Simulation summary

Formula; Space group; Theory; Result
CaMgAuIn intermetallic; C2/m, no. 12; r2SCAN+SOC; "unit cell volume 378.3 Å³; number of atoms in the cell 16; volume per atom 23.65 Å³"
NbRu₂Ir intermetallic; Fm3̄m, no. 225; rSCAN; "volume of the conventional unit cell (Z = 4) 239.0 Å³; volume per atom 14.94 Å³"